DFT results

derived from AMSET without the carriers' screening of phonons (r²SCAN's bands fitted to HSE06's, with spin-orbit coupling), and from the phonons' Boltzmann equation (r²SCAN+rVV10) run on hafnium diselenide in No. 164 finished: ZT_max (n-type, T = 600 K, κph scaled from 300 K) = 0.29